Computed values

HSE06 gives SnBe<sub>2</sub>SiP<sub>4</sub> (I-4) a volume of the conventional unit cell of 289.4 Å³ and a number of formula units Z of 2.

PBEsol predicts that L12 CuPt<sub>3</sub> has a volume of the conventional unit cell of 56.72 Å³ and a number of formula units Z of 1.

r²SCAN0 predicts that ErNaCs<sub>2</sub>F<sub>6</sub> (Fm-3m) has a volume of the conventional unit cell (40 atoms) of 718.0 Å³.

r²SCAN+rVV10 gives beta-tin(II) selenide a volume of the conventional unit cell of 211.5 Å³, a number of atoms in the cell of 8 and a volume per atom of 26.44 Å³.

PBEsol gives ZnHgSe<sub>2</sub>O<sub>8</sub> (Pm) a volume of the conventional unit cell of 156.3 Å³, a number of formula units Z of 1 and a volume per atom of 13.03 Å³.

PET-OMat-S (machine-learned potential) gives TiSiC2 (P3m1) a volume of the conventional unit cell (12 atoms) of 142.8 Å³.

r²SCANh predicts that CdCs<sub>2</sub>Ge<sub>3</sub>S<sub>8</sub> (P2<sub>1</sub>2<sub>1</sub>2<sub>1</sub>) has a volume of the conventional unit cell of 1676 Å³ and a number of formula units Z of 4.

r2SCAN predicts that AlCu<sub>4</sub>Ni (P-6) has a volume of the conventional unit cell (Z = 1) of 69.60 Å³ and a volume per atom of 11.60 Å³.

LDA predicts that rock-salt rubidium iodide (Fm-3m) has a volume of the conventional unit cell (8 atoms) of 358.2 Å³ and a volume per atom of 44.78 Å³.

PET-OMat-S (machine-learned potential) gives NbMo2CrN4 (P2/m) a volume of the conventional unit cell of 79.28 Å³ and a number of formula units Z of 1.

r2SCAN gives AuNi<sub>2</sub>Zn<sub>9</sub> (P4/mmm) a volume of the conventional unit cell of 160.8 Å³ and a number of formula units Z of 1.

r2SCAN gives CaZn<sub>2</sub>Si<sub>2</sub>O<sub>7</sub>·H<sub>2</sub>O (Aea2) a volume of the conventional unit cell (60 atoms) of 670.8 Å³.

PBEsol gives NaLaHf2O6 (I-42m) a volume of the conventional unit cell (20 atoms) of 261.3 Å³.

r²SCAN+rVV10 predicts that Ru<sub>2</sub>TiP<sub>3</sub> (Pnma) has a volume of the conventional unit cell of 341.5 Å³ and a number of formula units Z of 4.

PET-OMat-S (machine-learned potential) gives MoNb<sub>5</sub>N<sub>6</sub> (P-6m2) a volume of the conventional unit cell of 131.4 Å³, a number of formula units Z of 1 and a volume per atom of 10.95 Å³.

PBE+U gives Fe<sub>7</sub>IrO<sub>12</sub> (C2/m) a volume of the conventional unit cell (Z = 2) of 429.6 Å³.

HSE06 predicts that SnMgO<sub>2</sub> (Ama2) has a volume of the conventional unit cell (32 atoms) of 556.1 Å³.

PBEsol gives Mg4PbSiO8 (F-43m) a volume of the conventional unit cell of 602.7 Å³ and a number of atoms in the cell of 56.

PBEsol predicts that GeSi5C5Sn (P3m1) has a volume of the conventional unit cell (12 atoms) of 150.2 Å³ and a volume per atom of 12.52 Å³.

PBEsol gives Ti<sub>3</sub>Si<sub>4</sub> (Cmcm) a volume of the conventional unit cell (Z = 4) of 404.0 Å³.

B3LYP gives half-Heusler yttrium platinum antimonide a volume of the conventional unit cell of 296.0 Å³, a number of formula units Z of 4 and a volume per atom of 24.67 Å³.

MACE-MPA-0 (machine-learned potential) gives ZnLaGe<sub>3</sub> (I-4m2) (remark: doubtful: it relaxed to a cell whose proportions differ from the given one's by over 8%) a volume of the conventional unit cell of 216.3 Å³ and a number of atoms in the cell of 10.

Stillinger-Weber (force field) gives Zn3Hg3S4Se2 (P1) a volume of the conventional unit cell (Z = 1) of 281.1 Å³.

r²SCAN+rVV10 gives Sc2GeTe4 (Imma) a volume of the conventional unit cell (Z = 4) of 813.4 Å³.

r2SCAN gives OsNaRbF<sub>6</sub> (P312) a volume of the conventional unit cell (Z = 1) of 166.8 Å³.

r2SCAN gives Ni<sub>2</sub>Mo<sub>3</sub>W<sub>3</sub> (P4mm) a volume of the conventional unit cell of 115.4 Å³, a number of atoms in the cell of 8 and a volume per atom of 14.42 Å³.

PBE+U gives TlFeNbO4 (P4322) a volume of the conventional unit cell of 420.3 Å³ and a number of atoms in the cell of 28.

r2SCAN gives PtSi<sub>2</sub>O<sub>6</sub> (P2<sub>1</sub>/c) a volume of the conventional unit cell of 1001 Å³, a number of atoms in the cell of 72 and a volume per atom of 13.90 Å³.

r2SCAN gives Ag<sub>7</sub>Cu<sub>2</sub> (C2/m) a volume of the conventional unit cell of 288.2 Å³ and a number of formula units Z of 2.

HSEsol predicts that InCa<sub>5</sub> (C2/m) has a volume of the conventional unit cell of 442.9 Å³ and a number of atoms in the cell of 12.

r²SCANh gives HgZn7Ge8Te8O48 (P312) a volume of the conventional unit cell of 783.4 Å³, a number of formula units Z of 1 and a volume per atom of 10.88 Å³.

r²SCAN+U gives W<sub>2</sub>MgO<sub>6</sub> (Pmn2<sub>1</sub>) a volume of the conventional unit cell of 208.3 Å³ and a number of atoms in the cell of 18.